First-principles data

Calculations on pyrite-type MgTe₂ with revPBE yield a calculated energy gap of 1.08 eV. Calculations on Fe₂Ni in C2/m (biaxially strained by -1% in the (001) plane) with DFT (PBEsol) yield a calculated energy gap of 0.00 eV.